Calculated properties

Calculations on the (100) surface of Hg2GeTe4 (I-4) with r²SCAN+D4 yield a surface formation energy of 0.35 J/m².
Calculations on the MnBa2F6(11-21) surface (No. 164) with r²SCAN+U (remark: perhaps lowered by a distortion) yield a surface formation energy of 0.54 J/m².
With r²SCAN+rVV10, we obtain for the ZrSb(210) surface (No. 198) a surface formation energy of 1.47 J/m².
Calculations on the Rh5Te8(10-12) surface (No. 164) with r²SCAN+rVV10 yield a surface formation energy of 0.70 J/m².
With SevenNet-0 (machine-learned potential), we obtain for the Sn2HfGeO8(010) surface (No. 71) (10.0 Å thick film) a surface formation energy of 0.84 J/m².
Calculations on the BaH2TeO2F4(100) surface (No. 31) (4.1 Å thick film) with GGA-PBEsol yield a surface formation energy of 0.23 J/m².
Calculations on the Zr9O2N4(10-11) surface (No. 165) with r²SCAN yield a surface formation energy of 2.10 J/m².
With optPBE-vdW, we obtain for the ordered CdS0.6Te0.4(11-20) surface (No. 160) (4.3 Å thick film) (remark: doubtful: it includes the strain energy of another functional's geometry) a surface formation energy of 0.31 J/m².
With r²SCAN, we obtain for the CuTb2KTe4(131) surface (No. 63) a surface formation energy of 0.41 J/m².
With r²SCAN, we obtain for the BeOs3Zr3Si2(10-10) surface (No. 189) a surface formation energy of 2.74 J/m².
Calculations on the C4N4Te(101) surface (No. 19) with r²SCAN+rVV10 yield a surface formation energy of 0.20 J/m².
With vdW-DF3-opt1, we obtain for the AuCs3O(10-10) surface (No. 194) (20.1 Å thick film) (remark: doubtful: it includes the strain energy of another functional's geometry) a surface formation energy of 0.15 J/m².